Crystal & Space group & Functional & Unit cell volume [Å³] & Number of atoms in the cell \\
\hline
ordered Hf1.5Zr0.5CS & P3m1, No. 156 & r²SCAN & 120.1 & 8 \\